Simulation summary

| compound | space group | theory | remark | result |
|---|---|---|---|---|
| Ga3O3N | R-3m | HSE06 | - | lattice thermal conductivity along the a axis at 300 K from the Boltzmann transport equation with HSE06 14.28 W/m-K; lattice thermal conductivity along the b axis at 300 K from the Boltzmann transport equation with HSE06 14.28 W/m-K; lattice thermal conductivity along the c axis at 300 K (BTE, HSE06) 14.49 W/m-K; phonon mean-free-path at a normalised accumulated thermal conductivity of 0.5 at 300 K (Peierls–Boltzmann equation, HSE06) 119.9 nm; direction-averaged LTC in the isotopically pure limit at 300 K (phonon BTE at the HSE06 level) 14.46 W/m-K; four-phonon scattering fraction for heat-carrying phonons at 300 K (BTE, HSE06) 9.0 % |
| triclinic Ni₅Al₆O₁₄ | P-1, #2 | HSE06 | without scattering by spins | lattice thermal conductivity along the a axis at 300 K from the Boltzmann transport equation with HSE06 13.05 W/m-K; lattice thermal conductivity along the b axis at 300 K from the Boltzmann transport equation with HSE06 13.34 W/m-K; lattice thermal conductivity along the c axis at 300 K (BTE, HSE06) 10.76 W/m-K; direction-averaged LTC in the isotopically pure limit at 300 K (phonon BTE at the HSE06 level) 12.48 W/m-K; κ_L along the highest-κ_L direction (BTE, HSE06, 300 K) 13.44 W/m-K |
| Sr2CuO2F2 | I4/mmm | HSE06 | without scattering by spins | lattice thermal conductivity along the a axis at 300 K from the Boltzmann transport equation with HSE06 7.98 W/m-K; lattice thermal conductivity along the b axis at 300 K from the Boltzmann transport equation with HSE06 7.98 W/m-K; lattice thermal conductivity along the c axis at 300 K (BTE, HSE06) 4.41 W/m-K; direction-averaged LTC in the isotopically pure limit at 300 K (phonon BTE at the HSE06 level) 6.81 W/m-K; κ_L along the highest-κ_L direction (BTE, HSE06, 300 K) 7.98 W/m-K |
| Ac2O3 | P-3m1 | HSE06 | - | lattice thermal conductivity along the a axis at 300 K from the Boltzmann transport equation with HSE06 3.21 W/m-K; lattice thermal conductivity along the b axis at 300 K from the Boltzmann transport equation with HSE06 3.21 W/m-K; lattice thermal conductivity along the c axis at 300 K (BTE, HSE06) 2.75 W/m-K; phonon mean-free-path at a normalised accumulated thermal conductivity of 0.5 at 300 K (Peierls–Boltzmann equation, HSE06) 11.7 nm; direction-averaged LTC in the isotopically pure limit at 300 K (phonon BTE at the HSE06 level) 3.06 W/m-K; four-phonon scattering fraction for heat-carrying phonons at 300 K (BTE, HSE06) 20.8 % |
| MgZrN2 | P3m1 | HSE06 | - | lattice thermal conductivity along the a axis at 300 K from the Boltzmann transport equation with HSE06 24.24 W/m-K; lattice thermal conductivity along the b axis at 300 K from the Boltzmann transport equation with HSE06 24.24 W/m-K; lattice thermal conductivity along the c axis at 300 K (BTE, HSE06) 18.91 W/m-K; phonon mean-free-path at a normalised accumulated thermal conductivity of 0.5 at 300 K (Peierls–Boltzmann equation, HSE06) 63.9 nm; direction-averaged LTC in the isotopically pure limit at 300 K (phonon BTE at the HSE06 level) 23.28 W/m-K; four-phonon scattering fraction for heat-carrying phonons at 300 K (BTE, HSE06) 5.3 % |